DFT results

DFT (PBEsol) run on Ag (metallic silver) finished: average linear CTE at room temperature = 16.66 ppm/°C, mode-averaged Grüneisen parameter at room temperature = 2.442, Cp (300 K) = 25.31 J/(mol K), entropy at 298.15 K = 41.20 J/(mol K); vs experimental value: linear thermal expansion coefficient = 18.9 10⁻⁶/K (fcc), Grüneisen parameter = 2.4 (close-packed), heat capacity = 25.3 J/(mol K) (bulk), standard entropy = 42.55 J/(mol K) (native silver, 298 K)
a learned potential, harmonic, at constant volume, on a structure that the potential relaxed and DFT didn't run on orthorhombic Au3 In3 La1 Mg1 (Pmm2), element: La finished: harmonic heat capacity at 298 K by a learned potential = 193.6 J/(mol K)
self-consistent phonons (a learned potential corrected by PBEsol, on DFT's structure as the potential relaxed it when warm) run on NaHf2PS2 (P-3m1), temperature: 300 finished: lattice vibrational contribution to the entropy at room temperature within SCPH on a PBEsol-corrected potential = 178.8 J/(mol K), dynamical stabilization temperature (SCPH, PBEsol-corrected potential) = 0.0 K
PET-MAD, quasi-harmonic to first order, at constant pressure (on a structure that the potential relaxed and DFT didn't) run on tetragonal Ge1 Na2 Se4 Zn1 (I-42m) finished: constant-pressure heat capacity at room temperature from a machine-learning potential = 201.6 J/(mol K)
DFT (PBEsol) run on Rh2AlZn (P4/mmm) finished: average linear CTE at room temperature = 9.149 ppm/°C, mode-averaged Grüneisen parameter at room temperature = 1.965, Cp (300 K) = 93.60 J/(mol K), entropy at 298.15 K = 111.96 J/(mol K)
r²SCAN+rVV10, harmonic run on tetragonal Be1 C1 N2 (I-4m2) finished: ω_upper/ω_lower of the lowest phonon gap (r2SCAN, 1 if none) = 1.09, zero-point energy E_ZP from r2SCAN phonons = 131.4 meV atom⁻¹, vibrational entropy S_vib at 298 K (r2SCAN) = 39.2 J/(mol K), harmonic vibrational heat capacity at 298 K calculated with r2SCAN = 53.2 J/(mol K)
DFT (PBEsol) run on tetragonal Ni2 Si2 Zr1 (I4/mmm) finished: lowest optical phonon frequency at Γ (imaginary shown as negative) = 171.6 cm-1, average linear CTE at room temperature = 8.511 ppm/°C, mode-averaged Grüneisen parameter at room temperature = 1.728, Cp (300 K) = 111.60 J/(mol K), entropy at 298.15 K = 124.25 J/(mol K)
PBEsol, harmonic, at constant volume run on BaAg2S2 (P-3m1), element: Ba finished: constant-volume heat capacity at 298 K (PBEsol, harmonic approximation) = 119.5 J/(mol K)
PET-OMAD-S (machine-learned potential) run on monoclinic Al2 Au1 Cu1 (P2/m) finished: lowest optical phonon frequency at Γ (imaginary shown as negative) = 91.18 cm-1, average linear CTE at room temperature = 21.95 ppm/°C, mode-averaged Grüneisen parameter at room temperature = 2.984, Cp (300 K) = 98.48 J/(mol K), entropy at 298.15 K = 135.52 J/(mol K)
PET-OMAD-S (machine-learned potential) run on cubic Cr3 Sn1 (Pm-3n) finished: lowest optical phonon frequency at Γ (imaginary shown as negative) = 105.1 cm-1, average linear CTE at room temperature = 8.967 ppm/°C, mode-averaged Grüneisen parameter at room temperature = 2.024, Cp (300 K) = 91.72 J/(mol K), entropy at 298.15 K = 104.20 J/(mol K)
PBEsol, quasi-harmonic to first order, at constant pressure run on monoclinic Al4CO4 (aluminium tetraoxycarbide) (Cc) finished: PBEsol specific heat at constant pressure at room temperature = 146.7 J/(mol K)
a learned potential, harmonic, at constant volume, on a structure that the potential relaxed and DFT didn't run on Pd2AgCd (I4/mmm) finished: harmonic heat capacity at 298 K by a learned potential = 96.0 J/(mol K)
a learned potential, harmonic, at constant volume, on a structure that the potential relaxed and DFT didn't run on tetragonal Au2 Ba3 (P4/mbm) finished: harmonic heat capacity at 298 K by a learned potential = 123.5 J/(mol K)
r²SCAN, harmonic, at constant volume run on tetragonal Ge1 Li2 Pb1 S4 (P4122) finished: harmonic vibrational heat capacity at 298 K calculated with r2SCAN = 184.8 J/(mol K)
DFT (PBEsol) run on cubic ordered K0.25Na0.75I (Pm-3m) finished: orientationally averaged electronic relative permittivity ε_r,∞ = 3.329, average linear CTE at room temperature = 46.09 ppm/°C, mode-averaged Grüneisen parameter at room temperature = 1.885, Cp (300 K) = 52.92 J/(mol K), entropy at 298.15 K = 102.74 J/(mol K), static refractive index n(0) averaged over directions = 1.824
PET-OMAD-S (machine-learned potential) run on anti-CdI2-type ditantalum carbide (Ta2C), P = 6 GPa finished: lowest optical phonon frequency at Γ (imaginary shown as negative) = 121.8 cm-1, average linear CTE at room temperature = 5.139 ppm/°C, CTE perpendicular to c at room temperature = 5.548 ppm/°C, c-axis coefficient of thermal expansion (CTE) at room temperature = 4.321 ppm/°C, mode-averaged Grüneisen parameter at room temperature = 1.635, Cp (300 K) = 58.98 J/(mol K); vs experimental value: Ta2C (P-3m1) at ambient pressure: linear thermal expansion coefficient = 7.8 10⁻⁶/K, heat capacity = 60.95 J/(mol K) (298.15 K)